DFT results

cubic HfPdAgSn (F-43m) was studied in PBEsol+DMFT, where its Sommerfeld constant equals 3.264 mJ/(mol K²).
BaAuAl2Sn (I4mm) was studied in r²SCAN, where its energy above hull (E_hull) equals 34 meV per atom, its atomization energy per atom equals 3.77 eV per atom, its density of states at the Fermi energy equals 0.32 per eV per atom, its γ_band equals 3.75 mJ/(mol K²), its crystallographic density Dx equals 6.87 g/cm³ and its DFT+SOC formation energy equals -0.611 eV per atom.